compound; symmetry; functional; 50 K vibrational entropy [J/(mol K)]; 100 K vibrational entropy [J/(mol K)]; 200 K vibrational entropy [J/(mol K)]; 298 K vibrational entropy [J/(mol K)]; 600 K vibrational entropy [J/(mol K)]; 1000 K vibrational entropy [J/(mol K)]
uranium oxytribromide (UOBr3); P42/mnm, no. 136; r²SCAN+rVV10; 45.5; 96.5; 166.0; 211.5; 295.5; 358.5
CsAg(NO3)2; C2/m; DFT (r2SCAN); 59; 127; 220; 282; 415; 529
CaBaTe4; P4/nbm, no. 125; r²SCAN+rVV10; 54.0; 127.2; 220.8; 278.4; 382.2; 458.4
chromium pentafluoride (CrF5); Pbcm, no. 57; r²SCAN+U+rVV10; 18.0; 46.8; 99.6; 141.6; 231.0; 303.6
Cd2Ba2O2TeSe; P3m1, no. 156; r²SCAN+rVV10; 52.8; 128.0; 236.0; 308.0; 442.4; 543.2
gamma''-Ni3Nb; I4/mmm, no. 139; DFT (r2SCAN); 4.8; 28.8; 78.8; 114.4; 181.6; 232.0
VNb6Rb2Cl18; R-3, no. 148; r²SCAN+U; 92; 278; 616; 853; 1301; 1642
FeTa4P; P4/mcc, no. 124; DFT (r2SCAN); 18.6; 66.0; 144.6; 198.6; 299.4; 375.0
AgMg3C4O12; C2, no. 5; DFT (r2SCAN); 16; 70; 196; 306; 560; 782
Mn2C; Pnnm, no. 58; DFT (r2SCAN); 2.4; 13.2; 38.4; 59.4; 105.0; 141.6
Ag2SiTe3; Cc; r²SCAN+rVV10; 63.6; 128.4; 214.8; 270.0; 372.0; 447.6
ZrCa2Si4O12; P21/m, no. 11; DFT (r2SCAN); 19; 78; 209; 321; 580; 802
AuNdGe; P63mc, no. 186; DFT (r2SCAN); 22.8; 57.0; 102.6; 131.1; 182.7; 220.8
SnCoRh2; I4/mmm, no. 139; DFT (r2SCAN); 11.6; 44.0; 99.2; 136.0; 203.6; 254.4